{"compound": "Rb2CuRhF6", "space_group": "Fm-3m", "method": "DFT-r2SCAN", "formation energy relative to the convex hull [meV atom⁻¹]": 39, "cohesive energy [eV/atom]": 3.89, "theoretical density [g/cc]": 5.23}
{"compound": "Gd2ZnTiO6", "space_group": "P21/c", "method": "DFT-r2SCAN", "formation energy relative to the convex hull [meV atom⁻¹]": 18, "cohesive energy [eV/atom]": 6.37, "theoretical density [g/cc]": 7.47}
{"compound": "triclinic Ag2Cl6CuMg", "space_group": "P1, #1", "method": "DFT-r2SCAN", "formation energy relative to the convex hull [meV atom⁻¹]": 56, "cohesive energy [eV/atom]": 2.99, "theoretical density [g/cc]": 3.98}
{"compound": "triclinic Cu7KS4", "space_group": "P1, #1", "method": "DFT-r2SCAN", "formation energy relative to the convex hull [meV atom⁻¹]": 27, "cohesive energy [eV/atom]": 3.71, "theoretical density [g/cc]": 5.21}
{"compound": "orthorhombic BeCs2S4Ti", "space_group": "Fddd, #70", "method": "r2SCAN+rVV10", "formation energy relative to the convex hull [meV atom⁻¹]": 7, "cohesive energy [eV/atom]": 4.38, "theoretical density [g/cc]": 3.22}
{"compound": "FeSbO4", "space_group": "Cmmm", "method": "r2SCAN+U", "formation energy relative to the convex hull [meV atom⁻¹]": 0.0, "theoretical density [g/cc]": 6.01, "SOC-corrected formation energy [eV/atom]": -1.682, "lab value": "FeSbO4 (rutile, P42/mnm): density = 6 g/cm³ (powder)"}
{"compound": "monoclinic BaGa2Se6Sn", "space_group": "C2/c, #15", "method": "r2SCAN+rVV10", "formation energy relative to the convex hull [meV atom⁻¹]": 91, "cohesive energy [eV/atom]": 3.73, "theoretical density [g/cc]": 5.04, "SOC-corrected formation energy [eV/atom]": -0.932, "lab value": "BaGa2Se6Sn (trigonal, R3): density = 5.253 g/cm³ (153 K, calculated from X-ray cell)"}
{"compound": "monoclinic Cu2Ge3O8", "space_group": "C2/m, #12", "method": "DFT-r2SCAN", "formation energy relative to the convex hull [meV atom⁻¹]": 81, "cohesive energy [eV/atom]": 4.66, "theoretical density [g/cc]": 5.87}
{"compound": "orthorhombic Na2S5Si2", "space_group": "Cmcm, #63", "method": "DFT-r2SCAN", "formation energy relative to the convex hull [meV atom⁻¹]": 0.0, "cohesive energy [eV/atom]": 3.98, "theoretical density [g/cc]": 2.06, "lab value": "Na2S5Si2 (orthorhombic): density = 2.09 g/cm³ (experimental density)"}
{"compound": "cubic AgCl6Fr2Y", "space_group": "Fm-3m, #225", "method": "r2SCAN+rVV10", "formation energy relative to the convex hull [meV atom⁻¹]": 0.0, "theoretical density [g/cc]": 4.67, "SOC-corrected formation energy [eV/atom]": -2.213}
{"compound": "monoclinic O2RbSb", "space_group": "C2/c, #15", "method": "DFT-r2SCAN", "formation energy relative to the convex hull [meV atom⁻¹]": 0.0, "cohesive energy [eV/atom]": 3.88, "theoretical density [g/cc]": 4.71, "SOC-corrected formation energy [eV/atom]": -1.626}
{"compound": "Na4BiPu3S8", "space_group": "R-3m", "method": "DFT-r2SCAN", "formation energy relative to the convex hull [meV atom⁻¹]": 0.0, "cohesive energy [eV/atom]": 4.18, "theoretical density [g/cc]": 5.61, "SOC-corrected formation energy [eV/atom]": -1.642}
{"compound": "Cu2Al2TeSe3", "space_group": "C2", "method": "DFT-r2SCAN", "formation energy relative to the convex hull [meV atom⁻¹]": 16, "cohesive energy [eV/atom]": 3.76, "theoretical density [g/cc]": 4.93, "SOC-corrected formation energy [eV/atom]": -0.651}
{"compound": "In2Al4O9", "space_group": "P-3c1", "method": "DFT-r2SCAN", "formation energy relative to the convex hull [meV atom⁻¹]": 79, "cohesive energy [eV/atom]": 5.73, "theoretical density [g/cc]": 5.42}
{"compound": "triclinic C8H10N2OS", "space_group": "P-1, #2", "method": "r2SCAN+rVV10", "formation energy relative to the convex hull [meV atom⁻¹]": 181, "cohesive energy [eV/atom]": 4.72, "theoretical density [g/cc]": 1.44}
{"compound": "cubic HgSc2Se4", "space_group": "Fd-3m, #227", "method": "r2SCAN+rVV10", "formation energy relative to the convex hull [meV atom⁻¹]": 11, "cohesive energy [eV/atom]": 4.33, "theoretical density [g/cc]": 5.66, "SOC-corrected formation energy [eV/atom]": -1.475}